DFT results

At the r²SCAN level, Pt7Pd4Sb in C2/m shows a bandgap calculated with spin–orbit coupling (SOC) of 0.00 eV.

At the r2SCAN+rVV10 level, HgBiKSe3 in P21/m shows a Bader volume averaged over K sites of 21.6 Å³, a Bader volume averaged over Bi sites of 23.8 Å³, a Bader volume averaged over Hg sites of 24.2 Å³ and a Bader volume averaged over Se sites of 36.0 Å³.

At the r2SCAN with HSE06 band edges level, an Y self-interstitial in hexagonal Y2O2S shows a zero-phonon energy for hole capture at a centre of charge +2 of 2.44 eV, a reorganisation energy λ for hole capture by a centre of charge +2 of 0.54 eV, a mean phonon energy ħω for hole capture at q = +2 of 58 meV, a lower bound on the HR factor for hole capture at charge +2 of 9.3 and a PL band maximum ħω_max for radiative capture of a VBM hole in charge state +2 of 1.90 eV.

At the G0W0@r2SCAN (with r2SCAN's spin-orbit coupling added) level, alpha-UO3 in P-3m1 shows a calculated minimum direct band gap (G0W0+SOC) of 3.43 eV and a calculated difference between the direct and fundamental band gaps (G0W0+SOC) of 0.30 eV.

At the HSE06 level, Ag3Au in I4/mmm (-2% biaxial strain in the (001) plane) shows a lowest optical-branch frequency at the BZ center (negative for an imaginary mode) of 86.44 1/cm.

According to PBEsol, Pb5S3Se2 in C2/m has a V/N of 26.8 A^3/atom.

At the r2SCANh level, C5H10N2S2 in C2/c shows a calculated energy band gap of 4.51 eV.

At the r2SCAN+rVV10 level, Al(SeH)Se in Pm shows an aluminum 3p occupation number per atom of 1.6, a hydrogen 1s occupation number per atom of 0.7, a DOS-weighted average of E − E_VBM over occupied H 1s states of -5.01 eV, a selenium 4p occupation number per atom of 4.5 and a DOS-weighted average of E − E_VBM over occupied Se 4p states of -2.36 eV.